YAg2Cl5 (C2/c) / r2SCAN+rVV10 / conventional cell volume: 800.6 Å³ / number of formula units Z: 4 / volume per atom: 25.02 Å³
GeSn4S2Te3 (I4mm, tetragonal) / SevenNet-l3i5 (machine-learned potential) / conventional cell volume: 582.6 Å³ / number of formula units Z: 2
rhombohedral ErOF / DFT-r2SCAN / conventional cell volume (hexagonal axes, 18 atoms): 232.1 Å³ / volume per atom: 12.89 Å³
Co3Fe6Si2Ge (C2/m, monoclinic) / PET-OMat-S (machine-learned potential) / conventional cell volume (Z = 2): 273.4 Å³
SrAl2TiO6 (Imm2) / DFT-PBE / conventional cell volume (Z = 2): 209.5 Å³
ZnCuS2 (P3m1, trigonal) / DFT-r2SCAN / conventional cell volume (20 atoms): 366.0 Å³ / volume per atom: 18.30 Å³
InCuF4 (C2/m, monoclinic) / DFT-PBEsol / conventional cell volume: 168.5 Å³ / number of atoms in the cell: 12 / volume per atom: 14.04 Å³
GaWN3 (Cc) / DFT-r2SCAN / conventional cell volume (20 atoms): 332.6 Å³
Cs2SF4Cl2 (I4/m, tetragonal) / DFT-r2SCAN / conventional cell volume (18 atoms): 503.1 Å³
RbIO4 (I41/a, tetragonal) / DFT-r2SCAN / conventional cell volume (Z = 4): 457.4 Å³
Mg2SeS (R-3m) / DFT-r2SCAN / conventional cell volume (hexagonal axes): 228.4 Å³ / number of atoms in the cell: 12
Pd5Ni (P-62m, hexagonal) / DFT-r2SCAN (remark: doubtful: two programs disagree under PBEsol) / conventional cell volume: 86.70 Å³ / number of atoms in the cell: 6
VBeCsS3 (C2221, orthorhombic) / DFT-r2SCAN / conventional cell volume (24 atoms): 639.8 Å³
BiRh3Mn2 (P4/nmm, tetragonal) / DFT-r2SCAN / conventional cell volume: 187.7 Å³ / number of atoms in the cell: 12
AuCuGa2Te4 (I-42m) / DFT-r2SCAN / conventional cell volume: 459.1 Å³ / number of atoms in the cell: 16
AuO2Cl (C2/c, monoclinic) / r2SCAN+rVV10 / conventional cell volume: 297.0 Å³ / number of atoms in the cell: 16
TaAlO4 (P-4m2, tetragonal) / optB88-vdW / conventional cell volume: 59.65 Å³ / number of atoms in the cell: 6
Al3Ga5P4As4 (Cm, monoclinic) / DFT-r2SCAN / conventional cell volume: 689.7 Å³ / number of formula units Z: 2
NbMoN2 (P-6m2, hexagonal) / DFT-PBE / conventional cell volume: 41.65 Å³ / number of formula units Z: 1
Rh5MgY2Si2 (P4/mbm, tetragonal) / DFT-r2SCAN / conventional cell volume (20 atoms): 329.4 Å³
TiZrO4 (Cmmm) / PET-OMat-S (machine-learned potential) / conventional cell volume: 142.5 Å³ / number of formula units Z: 2
Pb2BaF6 (Pnma, orthorhombic) / r2SCAN+U / conventional cell volume: 596.9 Å³ / number of formula units Z: 4
SrYAgSeTe2 (Cmcm) / DFT-HSE06 / conventional cell volume: 694.7 Å³ / number of formula units Z: 4
Pt5Ni2Co5 (P21/m, monoclinic) / DFT-r2SCAN / conventional cell volume (Z = 2): 309.8 Å³
Au3Ni8 (C2/m, monoclinic) / DFT-PBEsol / conventional cell volume: 269.2 Å³ / number of atoms in the cell: 22 / volume per atom: 12.24 Å³
AlTi2N (R-3m, rhombohedral) / BLYP / conventional cell volume (hexagonal axes, Z = 3): 165.7 Å³ / volume per atom: 13.81 Å³
La3PtGa10 (Pmmm) / DFT-r2SCAN / conventional cell volume: 294.1 Å³ / number of formula units Z: 1
NiSnBi (R-3m) / HSE06+D3(BJ) / conventional cell volume (hexagonal axes): 384.8 Å³ / number of formula units Z: 6
MoReW2S7Se (Pm, monoclinic) / GFN1-xTB (tight binding) (remark: doubtful: it relaxed to a cell whose proportions differ from the given one's by over 8%) / conventional cell volume: 206.7 Å³ / number of atoms in the cell: 12 / volume per atom: 17.22 Å³
HAsO3 (C2/c, monoclinic) / r2SCAN+D4 / conventional cell volume (Z = 8): 374.8 Å³ / volume per atom: 9.370 Å³
Zn2Au2LaMg (P-3m1, trigonal) / SCAN+rVV10 / conventional cell volume (Z = 1): 119.1 Å³ / volume per atom: 19.85 Å³
Pb2BaTe3 (P-3m1, trigonal) / DFT-PBEsol / conventional cell volume: 216.8 Å³ / number of atoms in the cell: 6